PBEsol gives Al3 Ga2 N5 in Imm2, no. 44 a unit cell volume of 216.5 Å³ and a number of formula units Z of 2. r2SCAN gives C4 Pt1 Si4 Sn1 in P3m1, no. 156 a unit cell volume (10 atoms) of 127.4 Å³ and a volume per atom of 12.74 Å³.